First-principles data

Formula & Symmetry & Theory & Remark & Result \\
\hline
trigonal In4AlN5 & P3m1 & DFT-r2SCAN & - & cell volume 290.8 Å³; number of formula units Z 2; volume per atom 14.54 Å³ \\
B2 NiAl & - & DFT-r2SCAN & - & unit cell volume (2 atoms) 23.44 Å³; volume per atom 11.72 Å³ \\
Heusler YPd2In & - & DFT (LDA) & - & unit-cell volume 291.5 Å³; number of formula units Z 4 \\
orthorhombic PtNiSi2 & Pmn2_1 & PET-OMat-S (machine-learned potential) & - & conventional cell volume (8 atoms) 110.6 Å³; volume per atom 13.83 Å³ \\
Co2HfSi2 & I4/mmm & rev-vdW-DF2 & - & unit cell volume 131.9 Å³; number of atoms in the cell 10 \\
rhombohedral Cd2Hg2ZnTe5 & R3m & DFT-r2SCAN & - & unit cell volume (hexagonal axes, 30 atoms) 1020 Å³ \\
hexagonal Pd3B & P6_322 & DFT-PBEsol & - & unit cell volume (8 atoms) 103.8 Å³; volume per atom 12.97 Å³ \\
orthorhombic Li2Ni2B & Immm & DFT-r2SCAN & - & conventional cell volume (Z = 2) 113.4 Å³; volume per atom 11.34 Å³ \\
CdI2-type HfSe2 & - & MACE-MPA-0+D3(BJ) (machine-learned potential) & - & conventional cell volume (Z = 1) 71.74 Å³; volume per atom 23.91 Å³ \\
orthorhombic ordered Zr0.5Hf0.5O2 & Pmmn & DFT (LDA) & - & unit cell volume 128.0 Å³; number of atoms in the cell 12 \\
orthorhombic Li2MgBr4 & Cmmm & r2SCAN+rVV10 & - & unit cell volume 322.3 Å³; number of atoms in the cell 14 \\
hexagonal Ba3Rh(CN)3 & P6_3/m & DFT-r2SCAN & - & unit cell volume 432.8 Å³; number of formula units Z 2 \\
Na2Ti3O7 & P21/m & PET-MAD (a learned potential that was trained on r2SCAN), at its own relaxed structure and not DFT's & - & unit cell volume 289.2 Å³; number of formula units Z 2; volume per atom 12.05 Å³ \\
orthorhombic Mg5HgSTe5 & Pmm2 & DFT-r2SCAN & doubtful: two programs disagree under PBEsol & volume of the conventional unit cell (Z = 1) 381.7 Å³ \\
hexagonal TiVB4 & P6/mmm & DFT-PBEsol & - & unit-cell volume (6 atoms) 48.03 Å³ \\
trigonal CaAg2S2 & P-3m1 & SevenNet-0 (machine-learned potential) & - & cell volume V 106.0 Å³; number of formula units Z 1; volume per atom 21.20 Å³ \\
MgCd2S3 & P3m1 & MACE-MPA-0 (machine-learned potential) & - & unit cell volume 302.9 Å³; number of atoms in the cell 12 \\
monoclinic In2GaN3 & Cm & TPSS & - & volume of the conventional unit cell (Z = 4) 346.0 Å³; volume per atom 14.42 Å³ \\
GeGaAsSe & P3m1 & DFT (LDA) & - & volume of the unit cell 93.63 Å³; number of formula units Z 1; volume per atom 23.41 Å³ \\
monoclinic Tl2Te3 & Cc & optB88-vdW & - & cell volume V 721.0 Å³; number of formula units Z 4 \\
Pd2In3 & P-3m1 & DFT (LDA) & - & unit-cell volume (Z = 1) 95.50 Å³ \\
orthorhombic LaRu2AlO6 & Pmn2_1 & DFT-r2SCAN & - & unit cell volume 219.7 Å³; number of atoms in the cell 20 \\
orthorhombic RuRh & Pmma & optB88-vdW & - & conventional cell volume 55.50 Å³; number of formula units Z 2 \\
monoclinic C9Si7 & Pm & WC & - & volume of the conventional unit cell 162.8 Å³; number of atoms in the cell 16 \\